DFT results

K2Ga4O7 in P-31m by DFT (r2SCAN) => density-of-states mass of conduction electrons 0.32 m₀, conduction-band effective DOS at 300 K 4.6e+18 per cm³, spacing of the two lowest CBs 3.17 eV, hole effective mass mp* 2.7 m₀, hole density-of-states effective mass 12 m₀, Nv at 300 K 1.1e+21 per cm³
L12 NbRu3 by DFT (r2SCAN) => V/N 14.5 Å³ per atom
RbBaVS4 in P2_1/m by r2SCAN+rVV10 => hole eff. mass (b direction) 0.66 m₀, effective mass of holes in the a direction 2.9 m₀
a-Al20La20O60, silver interstitial, EF = E_VBM, μ_Ag = E(fcc Ag) per atom, average over sites by DFT (r2SCAN) (remark: the same calculation in HSE06 failed its lab check; a learned potential made the glass) => ΔHf of the defect, charge state +2 -0.44 eV, ΔHf of the defect, charge state +1 -0.16 eV, ΔHf of the defect, charge state 0 3.10 eV, ΔHf of the defect, charge state -1 5.94 eV